Calculated properties

Crystal  Symmetry  Method  Result  lab value
PdP3  Im-3  r2SCAN meta-GGA  energy above hull 81 meV/atom; cohesive energy 3.86 eV/atom; states at Fermi level 0.48 per eV per atom; unenhanced Sommerfeld coefficient 4.48 mJ/(mol K²); density 4.84 g/cm³  density 5.787 g/cm³ (x-ray)
LiCuPtO₄  #74  r2SCAN+U  energy above hull 11 meV/atom; states at Fermi level 0.38 per eV per atom; unenhanced Sommerfeld coefficient 6.30 mJ/(mol K²); density 7.12 g/cm³; formation energy with spin-orbit coupling -1.077 eV/atom  -
Ca2IrZnC  P4/mmm  r2SCAN meta-GGA  energy above hull 89 meV/atom; cohesive energy 4.41 eV/atom; states at Fermi level 0.41 per eV per atom; unenhanced Sommerfeld coefficient 4.85 mJ/(mol K²); density 5.85 g/cm³; formation energy with spin-orbit coupling -0.331 eV/atom  -
Nb₃V₄Sn₂  #164  r2SCAN meta-GGA  energy above hull 29 meV/atom; cohesive energy 5.08 eV/atom; states at Fermi level 0.43 per eV per atom; unenhanced Sommerfeld coefficient 9.18 mJ/(mol K²); density 7.87 g/cm³; formation energy with spin-orbit coupling -0.139 eV/atom  -
CuAg₂Zn₄  #1  r2SCAN meta-GGA  energy above hull 50 meV/atom; cohesive energy 2.25 eV/atom; states at Fermi level 0.24 per eV per atom; unenhanced Sommerfeld coefficient 3.92 mJ/(mol K²); density 8.80 g/cm³  -
Sr₂MgAu₃As₄  #115  r2SCAN meta-GGA  energy above hull 107 meV/atom; cohesive energy 3.39 eV/atom; states at Fermi level 0.14 per eV per atom; unenhanced Sommerfeld coefficient 3.4 mJ/(mol K²); density 8.09 g/cm³; formation energy with spin-orbit coupling -0.689 eV/atom  -
Ca₃Pd₃Cu  #63  r2SCAN meta-GGA  energy above hull 11 meV/atom; cohesive energy 3.80 eV/atom; states at Fermi level 0.40 per eV per atom; unenhanced Sommerfeld coefficient 6.51 mJ/(mol K²); density 5.55 g/cm³  -
GeTeSe  #71  r2SCAN+rVV10  energy above hull 65 meV/atom; cohesive energy 3.20 eV/atom; states at Fermi level 0.23 per eV per atom; unenhanced Sommerfeld coefficient 1.62 mJ/(mol K²); density 5.15 g/cm³; formation energy with spin-orbit coupling -0.108 eV/atom  GeTeSe (β): density 5.2 g/cm³ (phase obtained by shock compression)